compound	space group	theory	remark	result
As1 Co1 O6 V1	Cc, #9	DFT-PBEsol	-	unit cell volume (Z = 4) 460.9 Å³
AlCl3 (aluminum chloride)	C2/m, #12	r2SCAN+rVV10	-	unit-cell volume (16 atoms) 352.8 Å³
O1 S5 W2	C2/m, #12	DFT-HSE06	doubtful: it relaxed to a cell whose proportions differ from the given one's by over 8%	cell volume (16 atoms) 462.2 Å³
NbIr3	Pm-3m	PET-OMat-S (machine-learned potential)	-	cell volume V (4 atoms) 60.65 Å³
wurtzite beryllium selenide	-	DFT-r2SCAN	-	cell volume 69.16 Å³; number of formula units Z 2
AlVO4 (aluminum vanadate)	F-43m, #216	PBE0-1/3	-	unit cell volume 493.2 Å³; number of formula units Z 4; volume per atom 20.55 Å³
Cu2O (cuprous oxide)	Pn-3m, #224	DFT-r2SCAN	-	unit cell volume (6 atoms) 77.28 Å³; volume per atom 12.88 Å³
VNbCSn	P-6m2	rev-vdW-DF2	-	cell volume V 116.7 Å³; number of atoms in the cell 8; volume per atom 14.59 Å³